formula, space group, theory, result
Zr4NiPd, P4/mmm, EAM (force field), bulk modulus K 119 GPa
Cu2MnSiTe4, I-42m, r2SCAN+rVV10, Δa/a (%) per 1% ΔV/V 0.32; linear strain along c (%) per 1% increase in volume 0.36
Ga₂Zn₃CdAg₂S₈, P1, r2SCAN meta-GGA, phonon-induced slope of Eg(T) at room temperature without thermal expansion -0.35 meV/K; zero-point vibrational correction to the bandgap without lattice expansion -98 meV; electron-phonon renormalization of the band gap at room temperature (fixed lattice) -163 meV
MgFeO(PO4), Cc, r2SCAN+U, principal EFG component Vzz at the Mg site -2.87 ×10²¹ V/m²; EFG asymmetry (Mg) 0.29; Mg quadrupolar coupling constant CQ (absolute value) 13.8 MHz; position of the highest-frequency peak in the magnesium NQR spectrum 4.07 MHz; principal EFG component Vzz at the Fe site -17.2 ×10²¹ V/m²; EFG asymmetry (Fe) 0.16